AcPb3 (R-3m) by Eliashberg theory (on r2SCAN's linear response, with PBEsol's spin-orbit correction) => ξ_clean (r²SCAN, incl. spin-orbit coupling correction, if any) 49 nm, λ⟨ω²⟩ (r2SCAN, with any SOC correction) 45 meV², r2SCAN logarithmically averaged phonon energy ħω_log, with the spin-orbit coupling correction if any 5.1 meV